LDA predicts that WReS4 [P-6m2] has a cell volume V (Z = 1) of 101.3 Å³.
PBEsol predicts that YScPd [No. 62] has a cell volume V of 264.7 Å³ and a number of atoms in the cell of 12.
r2SCAN predicts that NdCoSb2 [No. 129] has a cell volume V (8 atoms) of 189.4 Å³.
PBE predicts that SnSiO4 [No. 65] has a cell volume V of 122.5 Å³ and a number of formula units Z of 2.
PET-MAD-S 1.6 (machine-learned potential) gives KRbH2F4 [No. 97] a cell volume V of 230.3 Å³ and a number of atoms in the cell of 16.
r²SCAN+D4 predicts that Nb2CSe2 [P-3m1] has a cell volume V (5 atoms) of 87.60 Å³ and a volume per atom of 17.52 Å³.
SevenNet-0 (machine-learned potential) predicts that barium hexafluorostannate [No. 166] has a cell volume V (hexagonal axes, 24 atoms) of 381.9 Å³.
rVV10 gives SnHfSe3 [No. 11] a cell volume V of 278.1 Å³ and a number of formula units Z of 2.
MACE-MPA-0 (machine-learned potential) predicts that TaNbO5 [No. 10] has a cell volume V (14 atoms) of 200.5 Å³.
PBEsol predicts that Ta2CuAl5 [P4/mmm] has a cell volume V of 123.0 Å³ and a number of formula units Z of 1.
r²SCAN+rVV10 predicts that HfHCl [No. 166] has a cell volume V (hexagonal axes) of 271.6 Å³, a number of atoms in the cell of 18 and a volume per atom of 15.09 Å³.
r2SCAN gives CaTl3 [No. 221] a cell volume V (4 atoms) of 112.3 Å³.
r2SCAN predicts that BaMg3TiN4 [No. 8] has a cell volume V of 250.7 Å³ and a number of atoms in the cell of 18.
MACE-MPA-0 (machine-learned potential) gives BiSbCr2O6 [R3] a cell volume V (hexagonal axes, 30 atoms) of 392.9 Å³.
r2SCAN predicts that Hf4ON [No. 109] has a cell volume V (24 atoms) of 368.9 Å³.
SOGGA gives La2RuSe [R-3m] a cell volume V (hexagonal axes, 12 atoms) of 314.1 Å³ and a volume per atom of 26.17 Å³.